r²SCAN+U predicts that CoCrO4H2 (R-3m) has a D$_{calc}$ of 4.58 g/cm3 and a formation energy ΔE$_{cp}$ relative to the most competing phases of 24 meV/atom. r²SCAN+rVV10 with HSE06 band edges gives interstitial Se in Cd3Te2Se (Cc) an E(2+/+) - E$_{VBM}$ of 0.03 eV, an E$_{CBM}$ - E(2+/+) of 1.44 eV, an E(+/0) - E$_{VBM}$ of 0.29 eV and an E$_{CBM}$ - E(+/0) of 1.18 eV. r²SCAN+D4 gives Al3 As3 In2 P2 (R3m) a lowest zone-center optical phonon frequency (negative if imaginary) of 43.05 cm^-1, an ε$_∞$ (isotropic average) of 8.738 and a long-wavelength index of refraction (isotropic average) of 2.956. HSE gives a native magnesium interstitial in MgTe (magnesium telluride) (F$\bar{4}$3m) (remark: further charges may be stable) an E(2+/+) - E$_{VBM}$ of 2.47 eV, an E$_{CBM}$ - E(2+/+) of 0.86 eV, an E(+/0) - E$_{VBM}$ of 2.70 eV and an E$_{CBM}$ - E(+/0) of 0.63 eV.